Simulation summary

Compound	Space group	Case	Method	Remark	Result
NbLaNaKO5	No. 129	F_O, site 8j at 0.02 0.02 0.68	r2SCAN with HSE06 band edges	further charges may be stable	donor level (1+/0) above E_v 3.80 eV
CrAlSc2S6	No. 146	-	r2SCAN	-	Bader partial charge averaged over Sc sites 1.89 e; Bader partial charge averaged over Al sites 2.35 e; Bader partial charge averaged over Cr sites 1.43 e; Bader partial charge averaged over S sites -1.26 e